Simulation summary

r²SCAN+rVV10 predicts that Li3BaAg [P21/m, monoclinic] (remark: the magnetic order is undecided) has a total spin moment per formula unit of 0.4 μB. PBEsol gives Ca2MgWO6 [R3, rhombohedral] a total spin moment per formula unit of 0.00 μB. vdW-DF2 gives Li3IrO4 [Cmmm, orthorhombic] (remark: not the ground state) a total spin moment per formula unit of 1.84 μB. r²SCAN gives VSiAs [P4/nmm] a total spin moment per formula unit of 0.00 μB. r²SCAN predicts that LaGe [Pnma] (remark: the magnetic order is undecided) has a total spin moment per formula unit of 0.00 μB. r²SCAN predicts that KSc9Zr4O2 [P-6m2, hexagonal] (remark: the magnetic order is undecided) has a total spin moment per formula unit of 2.98 μB. r²SCAN predicts that Cs2H17 [P3, trigonal] has a total spin moment per formula unit of 0.00 μB. r²SCAN gives Fe3Ir [P63/mmc] a total spin moment per formula unit of 0.00 μB. r²SCAN gives CaMnHf2Se6 [P-1, triclinic] a total spin moment per formula unit of 0.00 μB. r²SCAN gives Li2CrMn2As3 [R-3m, rhombohedral] a total spin moment per formula unit of 0.00 μB. r²SCAN predicts that Mn4Pt2CuAg [C222, orthorhombic] has a total spin moment per formula unit of 0.05 μB. r²SCAN gives BiReO4 [Cmcm] a total spin moment per formula unit of 0.00 μB. r²SCAN+rVV10 gives InS [R-3m, rhombohedral] a total spin moment per formula unit of 0.00 μB. r²SCAN+D3(BJ)-ATM gives Ti2W3O12 [Pbcn] (remark: another spin order may be lower) a total spin moment per formula unit of 2.00 μB. r²SCAN predicts that MoNi [P4/nmm] has a total spin moment per formula unit of 0.00 μB. LDA gives KTlBr2 [P4/mmm] a total spin moment per formula unit of 0.00 μB. r²SCAN gives NbVB4 [Immm, orthorhombic] a total spin moment per formula unit of 0.00 μB. r²SCAN+rVV10 gives AgRh2Se4 [Fd-3m, cubic] a total spin moment per formula unit of 0.00 μB. EV93 predicts that FeNi2Ge [Fm-3m, cubic] (remark: other calculations of this phase find no net moment) has a total spin moment per formula unit of 3.28 μB. r²SCAN predicts that Ag3PS4 [Pmn21] has a total spin moment per formula unit of 0.00 μB. r²SCAN gives L21 Ru2TiGe a total spin moment per formula unit of 0.00 μB. PBE predicts that CsBaCl3 [Cmcm, orthorhombic] has a total spin moment per formula unit of 0.00 μB. r²SCAN+U predicts that Cu2RhO2F [P-1, triclinic] (remark: the magnetic order is undecided) has a total spin moment per formula unit of 0.2 μB. r²SCAN gives full-Heusler Fe2MnSi (remark: in its own antiferromagnetic order) a total spin moment per formula unit of 0.00 μB. LDA gives ReSeTe [P3m1] a total spin moment per formula unit of 0.00 μB. r²SCAN predicts that Sc2AgGe2 [P4/mbm] has a total spin moment per formula unit of 0.00 μB. r²SCAN gives Ta3Sb5O16 [P1, triclinic] a total spin moment per formula unit of 0.00 μB. r²SCAN gives Cu9CoSb2 [P-3m1, trigonal] (remark: another spin order may be lower) a total spin moment per formula unit of 2.11 μB. r²SCAN predicts that MnPdRhSe4 [Cm, monoclinic] has a total spin moment per formula unit of 0.00 μB. rev-vdW-DF2 predicts that CuRuBr6 [C2/m, monoclinic] (remark: other calculations of this phase find no net moment) has a total spin moment per formula unit of 0.96 μB. rev-vdW-DF2 predicts that HgAl2Te4 [I-42m, tetragonal] has a total spin moment per formula unit of 0.00 μB. r²SCAN+D4 predicts that LiSbS2 [Pnma, orthorhombic] has a total spin moment per formula unit of 0.00 μB.